DFT results

We ran r²SCAN on AuPdY (I4mm) and found that its unit cell volume is 120.2 Å³ and its number of atoms in the cell is 6.
When VTiLiO4 (Cmc21) is calculated with r²SCAN+U, the unit cell volume (Z = 8) is 565.0 Å³.
When RuPbO3S (Amm2) is calculated with SevenNet-l3i5 (machine-learned potential), the conventional cell volume (Z = 2) is 185.2 Å³.
We ran r²SCAN on body-centered tetragonal In and found that its cell volume V (2 atoms) is 51.97 Å³ and its volume per atom is 25.99 Å³.
We ran r²SCAN+U on AlCuLa2O6 (P21/c) and found that its unit cell volume (Z = 2) is 224.8 Å³.
When K4Tl3CsS4 (Pm) is calculated with r²SCAN, the cell volume is 377.6 Å³, the number of atoms in the cell is 12 and the volume per atom is 31.46 Å³.
We ran r²SCAN on ZnAu4Hf (Cmmm) and found that its cell volume (12 atoms) is 209.5 Å³.
When MgBa2F6 (Fm-3m) is calculated with r²SCAN+rVV10, the unit-cell volume (36 atoms) is 520.9 Å³.
When Al10Ru2NbTaTi2 (I4/mmm) is calculated with GGA-PBEsol, the unit cell volume (32 atoms) is 484.2 Å³.
We ran r²SCAN on ScCa3 (I-43m) and found that its cell volume V is 1211 Å³, its number of formula units Z is 8 and its volume per atom is 37.84 Å³.
We ran PET-MAD-S 1.6 (machine-learned potential) on rock-salt TiN and found that its conventional cell volume (Z = 4) is 76.33 Å³.
When Ti3PdAg2 (P4/mmm) is calculated with GGA-PBEsol, the cell volume is 95.10 Å³, the number of atoms in the cell is 6 and the volume per atom is 15.85 Å³.